formula	space group	case	method	remark	formation energy with Fermi level in mid gap [eV]
TlLuTe$_{2}$	R$\bar{3}$m, no. 166	tellurium antisite on the thallium site (Te$_{\mathrm{Tl}}$), in the growth that favours it most	r2SCAN+rVV10 with HSE06 band edges	-	0.30
SrZr(PO$_{4}$)$_{2}$	P$\bar{1}$, no. 2	lithium-on-strontium substitution (Li$_{\mathrm{Sr}}$), in the growth that favours it most	r2SCAN with HSE06 band edges	further charges may be stable	0.91
ThNF	R-3m	Th vacancy, in the growth that favours it most	r2SCAN with HSE06 band edges	-	4.99
Ag$_{2}$InBS$_{4}$	I$\bar{4}$, no. 82	fluorine-on-sulfur substitution (F$_{\mathrm{S}}$), in the growth that favours it most	r2SCAN with HSE06 band edges	-	1.60
tetragonal terbium phosphate	-	interstitial hydrogen atom (H$_{\mathrm{i}}$), in the growth that favours it most	r2SCAN with HSE06 band edges	-	2.19
boron nitride (BN)	F$\bar{4}$3m, no. 216	interstitial lithium atom (Li$_{\mathrm{i}}$), in the growth that favours it most	r2SCAN with HSE06 band edges	-	4.94
chalcopyrite-type zinc germanium phosphide	-	lithium-on-zinc substitution (Li$_{\mathrm{Zn}}$), in the growth that favours it most	r2SCAN with HSE06 band edges	-	0.32
hexagonal GST124	-	vacancy on the tellurium sublattice (V$_{\mathrm{Te}}$), site 6c at 0 0 0.13, in the growth that favours it most	r2SCAN+rVV10 with HSE06 band edges	further charges may be stable	1.57
CuScSb$_{2}$S$_{5}$	Cmc2$_{1}$, no. 36	vacancy on the sulfur sublattice (V$_{\mathrm{S}}$), site 4a at 0 0.15 0.43, in the growth that favours it most	r2SCAN+rVV10 with HSE06 band edges	further charges may be stable	1.69
MgZnSn$_{2}$As$_{4}$	I$\bar{4}$, no. 82	magnesium antisite on the zinc site (Mg$_{\mathrm{Zn}}$), in the growth that favours it most	r2SCAN+rVV10 with HSE06 band edges	-	-0.05
CdZn$_{3}$Se$_{4}$	P$\bar{4}$3m, no. 215	vacancy on the selenium sublattice (V$_{\mathrm{Se}}$), in the growth that favours it most	r2SCAN with HSE06 band edges	-	1.58
Y$_{3}$Cu$_{3}$Sb$_{4}$	I$\bar{4}$3d, no. 220	vacancy on the copper sublattice (V$_{\mathrm{Cu}}$), in the growth that favours it most	r2SCAN with HSE06 band edges	-	0.34
Rb$_{4}$Mg$_{3}$H$_{10}$	Cmce, no. 64	scandium-on-magnesium substitution (Sc$_{\mathrm{Mg}}$), site 8f at 0 0.12 0.84, in equilibrium with the phases into which the crystal would decompose	r2SCAN with HSE06 band edges	-	0.67
BaZnSnS$_{4}$	Fdd2, no. 43	tin antisite on the zinc site (Sn$_{\mathrm{Zn}}$), site 16b at 0.11 0.12 0.75, in the growth that favours it most	r2SCAN+rVV10 with HSE06 band edges	further charges may be stable	0.91
rock-salt cadmium sulfide	Fm$\bar{3}$m, no. 225	vacancy on the sulfur sublattice (V$_{\mathrm{S}}$), in the growth that favours it most	r2SCAN with HSE06 band edges	further charges may be stable	-0.45
Y$_{3}$O$_{4}$Br	Cmcm, no. 63	fluorine-on-oxygen substitution (F$_{\mathrm{O}}$), site 4c at 0 0.57 0.25, in the growth that favours it most	r2SCAN with HSE06 band edges	further charges may be stable	-1.54